Computed values

According to r2SCAN+rVV10, K2CdZr(C2O4)4·8H2O [I-4] has a mh* (ab plane) of 3.6 m_e and a mh* along c of 13 m_e.